| crystal | symmetry | theory | ε_s |
|---|---|---|---|
| LaPS4 | I41/acd | r2SCAN and r2SCAN+rVV10 | 10 |